First-principles data

compound; symmetry; system; theory; frequency at 50% cumulative lattice thermal conductivity for 100 nm grains [cm^-1]; frequency at 90% cumulative lattice thermal conductivity for 100 nm grains [cm^-1]
monoclinic K2SmP2S7; C2, #5; temp. 300 K; r2SCAN+rVV10; 26; 110
FeVSbO6; P42nm; at 300 K; r2SCAN+U; 117; 285
arsenopyrite-type RhP2; P21/c; at 300 K; r²SCAN; 132; 233
BaMn(BO3)2; R-3; at 600 K; r2SCAN+U; 87; 374
rhombohedral GaCr3HfSe8; R3m, #160; temp. 300 K; r²SCAN; 47; 109
orthorhombic Tb3NS3; Pnma, #62; temp. 600 K; r²SCAN; 54; 231
triclinic CaAsP2; P-1, #2; temp. 300 K; r²SCAN; 71; 152
ScOF; P21/c; at 600 K; r²SCAN; 119; 421
rhombohedral Sr2Ti7O16; R-3, #148; temp. 300 K; r²SCAN; 92; 353
trigonal zinc hexafluorogermanate; P-31c, #163; temp. 300 K; r²SCAN; 72; 206
MgHgZn2Se4; I-42m; at 300 K; r2SCAN+rVV10; 56; 113
MgV(CO3)2; R-3; at 600 K; r2SCAN+U; 143; 273
monoclinic SrNi2O4; P2_1/m, #11; temp. 600 K; r2SCAN+U; 98; 280
InAlO3; Pnma; at 600 K; r²SCAN; 87; 448
monoclinic La(CN2)Cl; P2_1/m, #11; temp. 600 K; r²SCAN; 71; 179
brannerite-type cadmium metavanadate; -; temp. 600 K; r²SCAN; 144; 688